silver tellurate (C2/m) | DFT-r2SCAN (remark: without LO-TO splitting) | maximum zone-center phonon frequency (no LO-TO splitting): 689 1/cm